1. rhombohedral Pt₂Cu₃Al₂ (space group R3m, no. 160): r2SCAN volume of the unit cell (hexagonal axes) 287.4 Å³, number of formula units Z 3
2. alpha-molybdic anhydride (space group Pnma, no. 62): r2SCAN volume of the unit cell (16 atoms) 208.0 Å³
3. orthorhombic BaSrCuSb₂ (space group Cmc2₁, no. 36): MACE-MPA-0 (machine-learned potential) volume of the unit cell 685.2 Å³, number of formula units Z 4
4. monoclinic MgZnGe₂As₄ (space group Pc, no. 7): PET-OMat-S (machine-learned potential) volume of the unit cell 393.7 Å³, number of formula units Z 2
5. triclinic Hg₃Sb₂O₂F₈ (space group P-1, no. 2): r2SCAN+rVV10 volume of the unit cell 241.5 Å³, number of formula units Z 1
6. rhombohedral NaCeTeS (space group R3m, no. 160): r2SCAN+rVV10 volume of the unit cell (hexagonal axes) 344.5 Å³, number of atoms in the cell 12, volume per atom 28.71 Å³
7. Sc4Se3S3 (space group C2/m): MACE-MPA-0+D3(BJ) (machine-learned potential) volume of the unit cell (20 atoms) 434.2 Å³
8. orthorhombic NiZnAl (space group Imma, no. 74): PBEsol volume of the unit cell (Z = 4) 175.2 Å³
9. hexagonal Sc₄GeAlC₂ (space group P-6m2, no. 187): PBE volume of the unit cell (8 atoms) 138.3 Å³
10. tetragonal Mg₃TiRh₄ (space group P4/mmm, no. 123): r2SCAN+rVV10 volume of the unit cell 115.6 Å³, number of formula units Z 1
11. monoclinic HgCd₅O₆ (space group C2/m, no. 12): r2SCAN volume of the unit cell 318.0 Å³, number of formula units Z 2
12. trigonal CoAuCu (space group P3m1, no. 156): PET-OMat-S (machine-learned potential) volume of the unit cell (Z = 1) 41.79 Å³, volume per atom 13.93 Å³
13. AlSbO4 (space group Cmmm): r2SCAN volume of the unit cell 122.4 Å³, number of atoms in the cell 12
14. tetragonal Ru₂HfAl (space group P4/mmm, no. 123): r2SCAN volume of the unit cell (4 atoms) 60.48 Å³
15. tetragonal CaMgTe₂ (space group I-42d, no. 122): HSE06 volume of the unit cell 621.0 Å³, number of atoms in the cell 16
16. hexagonal NbCuB (space group P-62m, no. 189): MACE-MPA-0 (machine-learned potential) volume of the unit cell 102.8 Å³, number of formula units Z 3